First-principles data

Zr3GeO8 (space group C2/m) was studied in rigid-ion Morse (force field), where its cell volume (Z = 2) equals 285.7 Å³ and its volume per atom equals 11.90 Å³.

Within PET-OMat-S (machine-learned potential), CaPtP (space group Pmc21) is found to have a cell volume (12 atoms) of 240.7 Å³.

Within PBE, LaNi2 (space group I4/mmm) is found to have a cell volume of 225.8 Å³, a number of formula units Z of 4 and a volume per atom of 18.82 Å³.

Within r2SCAN+D3(BJ), Mg2Al2Se3Te2 (space group P-3m1) is found to have a cell volume of 232.2 Å³ and a number of formula units Z of 1.

Within r2SCAN, Mg3ZnAg2F10 (space group Cm) is found to have a cell volume of 399.7 Å³ and a number of formula units Z of 2.

Within r2SCAN+rVV10, MnPdP (space group P4/nmm) (remark: doubtful) is found to have a cell volume (Z = 2) of 89.34 Å³ and a volume per atom of 14.89 Å³.

Within PBE, La2FeSiO6 (space group P-1) (remark: not the ground state) is found to have a cell volume of 116.5 Å³ and a number of atoms in the cell of 10.

Within LAK, Sn2Si5C (space group Cmm2) is found to have a cell volume (Z = 2) of 335.6 Å³.

silver selenite (space group P31m) was studied in r2SCAN+rVV10, where its cell volume (6 atoms) equals 101.5 Å³.

Within optB88-vdW, Cu7Cd (space group Fm-3m) is found to have a cell volume of 417.5 Å³ and a number of atoms in the cell of 32.

Within r2SCAN, CrWO3F3 (space group R3) is found to have a cell volume (hexagonal axes) of 314.4 Å³ and a number of atoms in the cell of 24.

Within PBE, ordered Hf0.5Ti0.5N (space group C2/m) is found to have a cell volume (16 atoms) of 172.2 Å³.

Li6ZnGe3Te2S8 (space group C2) was studied in r2SCAN+rVV10, where its cell volume (Z = 2) equals 859.2 Å³ and its volume per atom equals 21.48 Å³.

tetradymite-type Sb2SeTe2 (space group R-3m) was studied in vdW-DF-cx, where its cell volume (hexagonal axes, 15 atoms) equals 464.6 Å³.

Within r2SCAN+U, Mg2CoFeO4 (space group Imma) is found to have a cell volume (Z = 4) of 307.8 Å³.

ThRu2Ge2 (space group I4/mmm) was studied in r2SCAN, where its cell volume (Z = 2) equals 182.3 Å³ and its volume per atom equals 18.23 Å³.

Within r2SCAN, LaNiGa3 (space group Cmmm) is found to have a cell volume (20 atoms) of 395.6 Å³.

Within PET-OMat-S (machine-learned potential), Sn2Hg3Se2Te3 (space group C2/m) is found to have a cell volume (Z = 2) of 574.0 Å³.

Rb2NaLiBr4 (space group P4mm) was studied in PET-MAD-S 1.6 (machine-learned potential), where its cell volume equals 270.7 Å³, its number of formula units Z equals 1 and its volume per atom equals 33.83 Å³.

Within r2SCAN, SrBi2S6 (space group P-31m) is found to have a cell volume (9 atoms) of 253.6 Å³ and a volume per atom of 28.18 Å³.

Within HSE06, Li2Mg2TlGaO6 (space group C2) is found to have a cell volume of 236.3 Å³ and a number of atoms in the cell of 24.

Within HISS+SOC, zirconium dialuminide (space group P6/mmm) is found to have a cell volume (3 atoms) of 53.27 Å³.

MgMnN2 (space group I-42d) was studied in r2SCAN, where its cell volume equals 184.6 Å³ and its number of formula units Z equals 4.

Within PBE+D3, orthorhombic tin(II) sulfide (space group Pnma) is found to have a cell volume of 190.1 Å³ and a number of formula units Z of 4.

tungsten oxydichloride (space group P42/mnm) was studied in r2SCAN+U, where its cell volume equals 347.2 Å³ and its number of formula units Z equals 4.

Na5AgBi2 (space group Pmmn) was studied in r2SCAN+rVV10, where its cell volume equals 451.8 Å³ and its number of atoms in the cell equals 16.

SrAc2S4 (space group Cc) was studied in r2SCAN, where its cell volume (Z = 4) equals 738.4 Å³.

ordered Sc0.5In0.5N (space group P4/mmm) was studied in PBEsol, where its cell volume (4 atoms) equals 47.62 Å³.

MnGa (space group Pmma) was studied in r2SCAN, where its cell volume equals 57.04 Å³, its number of formula units Z equals 2 and its volume per atom equals 14.26 Å³.

HfW2O6 (space group P21/c) was studied in r2SCAN, where its cell volume equals 208.8 Å³ and its number of atoms in the cell equals 18.

Ti2PtAl5 (space group P2) was studied in r2SCAN, where its cell volume (Z = 1) equals 125.0 Å³.

bismuth magnesium titanate (space group R3) was studied in HSE06, where its cell volume (hexagonal axes, Z = 3) equals 379.2 Å³.